Computed values

* tetragonal Mg2 Se1 Te1 (P4/mmm), superlattice period 1 + 1: SOGGA11-X calculated band gap 2.97 eV
* orthorhombic Al3 Sc3 Zr2 (Immm): r2SCAN calculated band gap 0.00 eV
* triclinic Re(NH3)2O(OH)2·2H2O (P-1): HSE06 calculated band gap 0.66 eV
* tetragonal Cd1 Pb4 S5 (I4/mmm), +2% uniaxial deformation along [100]: HSE06 calculated band gap 1.19 eV
* tetragonal Na1 O10 Te4 Y1 (P42/nbc): r2SCAN calculated band gap 3.74 eV
* orthorhombic Ag1 Au2 In1 (Pmmn): HSE06 calculated band gap 0.00 eV
* monoclinic Cl5 Cu1 Pd1 Tl1 (C2/c): r2SCAN+U+rVV10 calculated band gap 0.00 eV
* tetragonal Ca1 Ga4 V2 (I4/mmm): PBEsol calculated band gap 0.00 eV
* monoclinic Ba1 N8 Si5 Sn1 (Cm): HSE06 calculated band gap 4.60 eV
* La2Ir2AsPO2 (P4mm): HSE06 calculated band gap 0.00 eV
* rhombohedral Al1 Te1 (R-3m): r2SCAN+rVV10 calculated band gap 1.22 eV
* Sn0.05Cd0.95Se (P63mc), random solid solution: HSE06 calculated band gap 1.07 eV
* hexagonal H3 Nb4 S6 Se2 (P-6m2): HSE06 calculated band gap 0.23 eV
* PbI2 (Pnma): HSE06 calculated band gap 3.01 eV [measured: PbI2 (2H, P-3m1): band gap = 2.53 eV]
* trigonal Ag1 Ba6 P2 (P-31m): r2SCAN calculated band gap 0.00 eV
* Ra2Fe(HP2O7)(P2O7) (P1): HSE06 calculated band gap 4.07 eV